{"compound": "AuPb2–Si (001) interface", "method": "DFT (r2SCAN)", "interface energy E_int [J/m²]": 0.62}
{"compound": "Sc3Si5–Si (110) interface", "method": "DFT (r2SCAN)", "interface energy E_int [J/m²]": 0.87}
{"compound": "RhSi–Si (001) interface, with Cl segregation", "method": "DFT (r2SCAN)", "interface energy E_int [J/m²]": 1.20}
{"compound": "PdGa on SiGe(110)", "method": "DFT (r2SCAN)", "interface energy E_int [J/m²]": 0.86}